DFT results

[GGA-PBEsol] Ir3Tc (P63/mmc, no. 194): temperature coefficient of the phonon-limited resistivity at 300 K = 0.37 % per K
[GGA-PBEsol] epsilon-titanium monoxide: temperature coefficient of the phonon-limited resistivity at 300 K = 0.46 % per K